tetragonal KHg4Bi3 (P4/mmm, tetragonal), (001) biaxial strain, ε = -4.5%
functional: r²SCAN
out-of-plane strain normal to (001): 9.226 %

CoPd4Ni2Cu (P4mm), -1% biaxial strain in the (001) plane
functional: GGA-PBEsol
out-of-plane strain normal to (001): 1.358 %